Computed values

Zr2Ga2Al (P4/mbm)
functional: r²SCAN
bare conduction-electron plasma energy Ep: 2.93 eV
minimum unscreened plasma energy over polarizations: 2.38 eV
ħω of the lowest plasmon: 16.22 eV
total solar absorptance of an opaque surface: 47 %
visible transmittance T_vis at a film thickness of 10 nm: 20 %
hyperbolic window width: 0.00 eV